DFT (r2SCAN) predicts that Cu2C in Pnnm has a cell volume V of 64.08 Å³ and a number of atoms in the cell of 6.

DFT-PBEsol predicts that Ag2GeSTe2 in Cmc21 has a cell volume V of 647.3 Å³, a number of atoms in the cell of 24 and a volume per atom of 26.97 Å³.

DFT-PBE gives monoclinic GaInO3 in Cm a cell volume V (20 atoms) of 254.2 Å³.

DFT (r2SCAN) gives cubic YAgCs2Cl6 in Fm-3m a cell volume V of 1228 Å³ and a number of atoms in the cell of 40.

DFT (r2SCAN) predicts that Pt2Au in I4/mmm has a cell volume V (Z = 2) of 95.97 Å³ and a volume per atom of 16.00 Å³.

r2SCAN+rVV10 predicts that Cu2CdSnS2Se2 in C2 has a cell volume V (16 atoms) of 359.7 Å³ and a volume per atom of 22.48 Å³.

DFT (r2SCAN) predicts that AlB2-type yttrium diboride has a cell volume V (3 atoms) of 36.43 Å³.

DFT-PBEsol predicts that hexagonal SnGe in P6_3mc has a cell volume V of 114.1 Å³, a number of formula units Z of 2 and a volume per atom of 28.54 Å³.

r2SCAN+SOC predicts that orthorhombic Mo4TaW in Cmmm has a cell volume V (Z = 2) of 192.0 Å³.

DFT (r2SCAN) gives rhombohedral Mo3V3Sb2 in R32 a cell volume V (hexagonal axes, Z = 3) of 373.3 Å³ and a volume per atom of 15.56 Å³.

DFT (r2SCAN) gives YNiAl2 in Cmcm a cell volume V of 283.6 Å³ and a number of formula units Z of 4.

DFT (r2SCAN) gives tetragonal La2MgN2 in I4/mmm a cell volume V (Z = 2) of 194.4 Å³.